Computed values

LiNdS2 [#6] | r2SCAN | conventional cell volume (Z = 4): 365.1 Å³
Sc2HfCu [#123] | HSE06 | cell volume: 82.26 Å³ | number of formula units Z: 1
NaAgCdSe2 [#156] | r2SCAN | unit-cell volume (Z = 1): 121.0 Å³
NiPS3 [#12] | MACE-MPA-0+D3(BJ) (machine-learned potential) | unit cell volume: 361.2 Å³ | number of atoms in the cell: 20
Hf3CO2 [Immm] | PBEsol | volume of the conventional unit cell: 141.7 Å³ | number of atoms in the cell: 12
Y2Mn4Sn3Si [#38] | r2SCAN (remark: not the ground state; doubtful: the cells may be in different spin or electronic states, so their differences needn't come from the stated change) | conventional cell volume (20 atoms): 423.9 Å³
RbIn3As2Te2 [#119] | r²SCAN+rVV10 | unit cell volume: 522.1 Å³ | number of formula units Z: 2 | volume per atom: 32.63 Å³
Sc2AsTe [#12] | HSE03 | unit cell volume (8 atoms): 181.9 Å³ | volume per atom: 22.74 Å³
HfSn3Zr4N2 [#69] | HISS | unit cell volume (Z = 4): 769.2 Å³
CaPbTi2O6 [I-42m] | PBE | conventional cell volume: 239.2 Å³ | number of atoms in the cell: 20
Sc6RuSe2 [#189] | PET-OMAD-S (machine-learned potential) | cell volume V (9 atoms): 173.9 Å³
Ca2Ru2Si2C [#12] | r2SCAN | conventional cell volume: 242.6 Å³ | number of formula units Z: 2
rock-salt MgS [Fm-3m] | r2SCAN | volume of the unit cell: 140.9 Å³ | number of formula units Z: 4 | volume per atom: 17.61 Å³
In3Al2PSb4 [#5] | HSE06 | unit cell volume (20 atoms): 608.1 Å³
SbAsN2O2 [P1] | vdW-DF2 | unit cell volume: 112.0 Å³ | number of formula units Z: 1 | volume per atom: 18.67 Å³
NiCuAuZn [#47] | r2SCAN | volume of the unit cell: 52.40 Å³ | number of atoms in the cell: 4
Sc2InAlC [#123] | PBEsol | unit cell volume: 83.17 Å³ | number of atoms in the cell: 5
MoRu [#166] | PET-OMat-S (machine-learned potential) | cell volume (hexagonal axes, Z = 3): 88.63 Å³
C8H7NO2S [#14] | r²SCAN+rVV10 | unit-cell volume (Z = 4): 795.7 Å³ | volume per atom: 10.47 Å³
YScIn2N4 [#119] | r2SCAN | volume of the conventional unit cell (Z = 2): 207.0 Å³ | volume per atom: 12.94 Å³
ZnCdAs4 [#10] | PBEsol | cell volume V (6 atoms): 119.5 Å³
β-cristobalite SiO2 [#122] | PET-OMat-S (machine-learned potential) | unit cell volume: 187.0 Å³ | number of formula units Z: 4
GaAlAsSb [P3m1] | SevenNet-0 (machine-learned potential) | cell volume (12 atoms): 320.6 Å³
TaN [#109] | r2SCAN | cell volume V (Z = 4): 86.16 Å³